## Ni6GaAl (P4/mmm)
DFT-PBEsol results
total spin moment: 1.40 μB/formula unit

## HfIrCoIn (Imm2)
BLYP results
remark: another spin order may be lower
magnetic moment: 1.02 μB/formula unit

## LiTiF4 (I41md)
r2SCAN+rVV10 results
total magnetic moment: 1.00 μB/formula unit

## FeCoB2 (Pmn2_1)
DFT (LDA) results
total spin moment: 1.05 μB/formula unit

## Ti(TeO3)2 (P2_1/c)
r2SCAN+rVV10 results
magnetic moment per formula unit: 0.00 μB

## Na2PuTiSe4 (P2/m)
DFT (r2SCAN) results
magnetic moment per formula unit: 6.0 μB

## MnSiO3 (R-3)
r2SCAN+U+rVV10 results
magnetic moment: 0.00 μB/formula unit

## AgGaTe2 (P-4m2)
hybrid DFT (HSE06) results
total magnetic moment: 0.00 μB per formula unit

## C-type FeP3O9
r2SCAN+U results
total spin moment per formula unit: 0.00 μB

## GdCu3Mn4O12 (Im-3)
DFT (r2SCAN) results
remark: the magnetic order is undecided
net moment per formula unit: 3.0 μB

## Ni2CoTeO6 (R3)
DFT (r2SCAN) results
magnetic moment per formula unit: 3.0 μB

## Ni(BF4)F (I-4)
r2SCAN+U results
remark: the magnetic order is undecided
magnetic moment: 2.00 μB per formula unit

## SnNbSe2 (P63/mmc)
DFT (r2SCAN) results
magnetic moment: 0.00 μB per formula unit

## Pb3As2 (R-3m)
optB86b-vdW results
total magnetic moment: 0.00 μB per formula unit

## pyrochlore Yb2Ti2O7
DFT (r2SCAN) results
remark: the magnetic order is undecided
magnetic moment: 2.00 μB per formula unit

## CrSiB (Cmcm)
DFT-PBE results
total spin moment per formula unit: 0.00 μB